First-principles data

* Al₃ZnY₄ in P4/mmm: DFT-r2SCAN formation energy -0.43 eV/atom
* GaIrNiHf in F4̄3m: DFT-r2SCAN shear modulus 48.2 GPa, Young's modulus 134 GPa, Poisson ratio 0.39, density 13.9 g/cm³, hydrostatic bulk modulus 201 GPa, universal anisotropy index 3.3
* In₂Ca₆O in Fm3̄m: DFT-r2SCAN electrons per atom (filled shells, In 5s) 1.6, band centre from the Fermi level (filled shells, In 5s) -5.10 eV, electrons per atom (filled shells, In 5p) 3.8, band centre from the Fermi level (filled shells, In 5p) -1.03 eV, electrons per atom (filled shells, O 2p) 5.4, band centre from the Fermi level (filled shells, O 2p) -5.29 eV
* LaTiRh2Zn in I-4m2, on the lattice of LaTiPt2Zn: OFR2 density of states within about 0.2 eV of the Fermi level 0.699 states/eV per atom
* MgAu (100) (Pm3̄m) on ZnSb₂O₆ (100) (P4₂/mnm): r2SCAN+rVV10 shortest distance across 1.94 Å, interface dipole -3.04 eV
* Hf3RhPd2Al3 in P-62m: DFT-r2SCAN mean Bader basin volume (Hf) 14.5 Å³, mean Bader basin volume (Rh) 30.4 Å³, mean Bader basin volume (Pd) 27.1 Å³, mean Bader basin volume (Al) 8.8 Å³
* AlPtHf (101̄0) surface in P6̄2m, 6.1-Å-thick slab: DFT (LDA) (remark: doubtful: it includes the strain energy of another functional's geometry) surface energy 2.39 J/m2
* TaCu3 in Pm-3m, on the lattice of VCu3: WC lowest optical phonon at the zone centre (negative if imaginary) 130.1 cm⁻¹
* La2NiHfS5 in Cmc21: DFT-r2SCAN resistivity times mean free path along worst axis 824 ×10⁻¹⁶ Ω m²
* RuSrCsCl₆ in P312: r2SCAN+rVV10 nearest neighbours (Ru–Cl) 2.38 Å, nearest neighbours (Sr–Cl) 2.87 Å, nearest neighbours (Cs–Cl) 3.42 Å
* MoGaMnO₆ in P4₂nm: DFT-HSE06 electronic permittivity 7.48, refractive index 2.74, birefringence 0.293, reflectance below the gap 0.216, electronic polarisability 14.9 Å³ per formula unit
* Pd₃RhY₄ in Pmm2: DFT-r2SCAN mean Bader charge (Y) 1.64 e, mean Bader charge (Rh) -1.78 e, mean Bader charge (Pd) -1.59 e
* NiPd6Pt in P4/mmm: DFT-r2SCAN formation energy 0.00 eV/atom
* AgLa₄GeN in Cmcm: DFT-r2SCAN mean Bader basin volume (La) 25.4 Å³, mean Bader basin volume (Ag) 38.9 Å³, mean Bader basin volume (Ge) 39.8 Å³, mean Bader basin volume (N) 15.1 Å³
* AgCu₃Sr₂As₄ in P4̄m2: DFT-r2SCAN unscreened plasma energy of free electrons 4.25 eV, least unscreened plasma energy over polarisations 2.41 eV, lowest plasmon 14.31 eV, sunlight absorbed by an opaque piece 50 %, daylight through a 10 nm film 50 %, width of hyperbolic range 0.33 eV
* Ge2Sn5Si in Cmm2, -3% biaxial strain in the (001) plane: DFT-r2SCAN lowest optical phonon at the zone centre (negative if imaginary) 41.28 cm⁻¹
* AuCuAg₁₂ in Cmmm, uniaxial strain ε = +0.5% along [100]: DFT-r2SCAN lattice constant a 4.090 Å, lattice constant b 28.50 Å, lattice constant c 4.070 Å, density 10.89 g/cm³, mean distance to the nearest neighbour 2.857 Å, shortest distance from Au to its first shell of neighbours 2.821 Å
* Be₂RaSi₂O₇ in Pmn2₁: DFT-HSE06 calculated least direct gap 7.53 eV, calculated band gap with spin-orbit coupling 7.27 eV, calculated least direct gap with spin-orbit coupling 7.50 eV
* Co₆MnP₄ in P6̄m2, neutral cobalt vacancy defect (11-fold site), 33-site supercell, all Δμ = 0 relative to the elemental phases: DFT-HSE06 (remark: doubtful: it includes the strain energy of another functional's geometry) formation energy 1.31 eV
* V6WFe5 in Immm: DFT-r2SCAN resistivity times mean free path along worst axis 12.1 ×10⁻¹⁶ Ω m², spin polarisation of current 9 %
* TmTl (110) (Pm3̄m) on CuAl (101̄) (C2/m): r2SCAN+rVV10 work of separation 2.24 J/m², shortest distance across 2.54 Å, contact potential -0.532 eV
* Cu2MgSiS4 in I-42m, Al on Mg's site, in the growth that favours it most: r2SCAN with HSE06 band edges (remark: further charges may be stable) formation energy with Fermi level in mid gap 1.31 eV
* Co₂NiF₆ in P4₂/mnm: r2SCAN+U and HSE06 electronic permittivity 2.43, ionic permittivity 3.01, refractive index 1.56, birefringence 0.028, reflectance below the gap 0.048, electronic polarisability 7.96 Å³ per formula unit
* Gd2Zn17 in R-3m: DFT-r2SCAN mean Bader charge (Gd) 1.48 e, mean Bader charge (Zn) -0.17 e
* Ca3CoIrO6 in R-3c, (11-20) surface, ending in 2 Ca over 2 O, from the bulk band edges: DFT-HSE06 surface electron affinity 2.24 eV
* UGdH₂I₄ in P6̄m2: r2SCAN+rVV10 formation energy -1.21 eV/atom
* BePb2Sn3Te6 in C2/m: PET-OMat-S (machine-learned potential) formation energy -0.23 eV/atom
* Hf2MoAl3 in R-3m: DFT-r2SCAN (remark: metallic, and in good metals electrons carry most of the heat) electronic thermal conductivity by Wiedemann Franz at 300 K 21 W/(m K), bulk over shear modulus 1.47, longitudinal sound speed 5.76 km/s, transverse sound speed 3.44 km/s, mean sound speed 3.80 km/s, Debye temperature 437 K, minimum lattice thermal conductivity 1.0 W/(m K)
* InAsS3 in Cmc21, As on In's site, in the growth that favours it most: r2SCAN+rVV10 with HSE06 band edges (remark: further charges may be stable) formation energy with Fermi level at valence band top (charge 0) 0.10 eV
* CuMn5O12 in C2/m: DFT-HSE06 sizes of the largest moments within atomic spheres (Mn) 2.70 μB, sizes of the largest moments within atomic spheres (Cu) 0.38 μB, sizes of the largest moments within atomic spheres (O) 0.19 μB
* GaY₂SbO₇ in Imma: DFT-r2SCAN electron Frohlich coupling 1.92, electron polaron binding 120 meV, electron polaron mass 0.57 m_e, hole Frohlich coupling 3.49, hole polaron binding 223 meV, hole polaron mass 3.0 m_e
* SrP₃ in C2/m: DFT-r2SCAN rms displacement along one axis at 0 K (Sr) 0.045 Å, rms displacement along one axis at 0 K (P) 0.052 Å